Compound & Space group & System & Theory & Result \\
\hline
Be1 Cd2 O3 & Cmc2$_{1}$, No. 36 & Li at the Be position & r²SCAN with HSE06 band edges & unpaired electrons (charge +1) 0.00; unpaired electrons (charge 0) 1; unpaired electrons (charge -1) 0.00 \\
Al2 Ge1 Se1 & I-42d, No. 122 & Ge self-interstitial & r²SCAN with HSE06 band edges & unpaired electrons (charge +2) 0.00; unpaired electrons (charge +1) 1; unpaired electrons (charge 0) 0.00; unpaired electrons (charge -2) 0.00 \\